{"compound": "MoOF2", "space_group": "Immm", "method": "r2SCAN+U+rVV10", "cell volume [Å³]": 103.6, "number of formula units Z": 2}